Calculated properties

Within r2SCAN meta-GGA, BaMgSi (space group P4/nmm, No. 129) is found to have a cell volume (6 atoms) of 170.2 Å³ and a volume per atom of 28.37 Å³.
Ta2OCl8 (space group C2/m, No. 12) was studied in r²SCAN+rVV10, where its cell volume equals 657.8 Å³ and its number of formula units Z equals 2.
Within HSE06 hybrid DFT, Ga2AlP3 (space group P63mc, No. 186) is found to have a cell volume (12 atoms) of 245.5 Å³ and a volume per atom of 20.46 Å³.
Within r2SCAN meta-GGA, AgSbS (space group Pnma, No. 62) is found to have a cell volume (Z = 4) of 325.8 Å³.
HfAgZn2 (space group Fm-3m, No. 225) was studied in vdW-DF-cx, where its cell volume equals 256.1 Å³ and its number of atoms in the cell equals 16.
Within r2SCAN meta-GGA, Ti4Zn5 (space group I4/mmm, No. 139) is found to have a cell volume of 276.5 Å³ and a number of formula units Z of 2.
Within SevenNet-l3i5 (machine-learned potential), NbAu6Ag (space group C2/m, No. 12) is found to have a cell volume of 287.4 Å³, a number of formula units Z of 2 and a volume per atom of 17.96 Å³.
Within r²SCAN+rVV10, YPSe2S2 (space group P-1) is found to have a cell volume of 297.6 Å³ and a number of formula units Z of 2.
FeGeSi30 (space group P1, No. 1) was studied in r2SCAN meta-GGA, where its cell volume equals 641.3 Å³ and its number of formula units Z equals 1.
Within r2SCAN meta-GGA, MgLaInO4 (space group I4mm, No. 107) is found to have a cell volume (14 atoms) of 176.8 Å³.
SnSSe (space group P63mc, No. 186) was studied in vdW-DF-cx, where its cell volume (6 atoms) equals 146.3 Å³.
ZnLa2 (space group C2/c) was studied in GGA-PBEsol, where its cell volume (12 atoms) equals 330.3 Å³.
Within r2SCAN meta-GGA, Lu4C3 (space group I-43d, No. 220) is found to have a cell volume of 438.0 Å³ and a number of formula units Z of 4.
MnNbN (space group P4/nmm, No. 129) was studied in r2SCAN meta-GGA, where its cell volume (6 atoms) equals 70.14 Å³.
Within GGA-PBEsol, RuCoAl (space group Cmcm, No. 63) is found to have a cell volume of 150.0 Å³ and a number of atoms in the cell of 12.
NaHI2O6 (space group C2/c, No. 15) was studied in r2SCAN meta-GGA, where its cell volume equals 651.2 Å³, its number of formula units Z equals 4 and its volume per atom equals 16.28 Å³.